Simulation summary

* Ga2CdLiBa [C2]: PET-OMAD-S (machine-learned potential) volume of the unit cell (Z = 2) 236.7 Å³, volume per atom 23.67 Å³
* PtSeO4 [Cmcm]: r2SCAN meta-GGA volume of the unit cell 287.6 Å³, number of formula units Z 4
* FeLiP2S6 [C2]: r2SCAN+rVV10 volume of the unit cell 397.6 Å³, number of formula units Z 2
* Au4Pd4Mg [I4/mmm]: r2SCAN meta-GGA volume of the unit cell 290.5 Å³, number of formula units Z 2
* boron nitride (BN) [P6_3/mmc]: r2SCAN+rVV10 volume of the unit cell 37.88 Å³, number of formula units Z 2
* TiSi2O6 [C2]: PET-OMAD-S (machine-learned potential) volume of the unit cell (Z = 2) 268.1 Å³
* BiSbSSe2 [C2/m]: rVV10 volume of the unit cell (20 atoms) 561.8 Å³
* beta-Ni2ThP2: SevenNet-l3i5 (machine-learned potential) volume of the unit cell 151.9 Å³, number of formula units Z 2
* Nb4S3Se5 [P3m1]: HSE06+D3(BJ) volume of the unit cell 236.7 Å³, number of formula units Z 1, volume per atom 19.73 Å³
* BiPbKF6 [P-6]: r2SCAN meta-GGA volume of the unit cell 135.5 Å³, number of atoms in the cell 9, volume per atom 15.06 Å³
* NbPtSi2 [Pmmm]: AM05 volume of the unit cell (Z = 1) 57.26 Å³, volume per atom 14.31 Å³
* AlPtTa [F-43m]: r2SCAN meta-GGA volume of the unit cell 219.8 Å³, number of atoms in the cell 12
* SiO2 [Pnma]: revTPSS volume of the unit cell 144.7 Å³, number of atoms in the cell 12
* Ti4HfN5 [Immm]: DFT (PBE) volume of the unit cell (20 atoms) 201.5 Å³
* Al6S2OSe6 [Imm2]: HSE06 hybrid DFT volume of the unit cell 723.8 Å³, number of atoms in the cell 30
* AgNi [P3m1]: DFT (PBEsol) volume of the unit cell (4 atoms) 54.65 Å³, volume per atom 13.66 Å³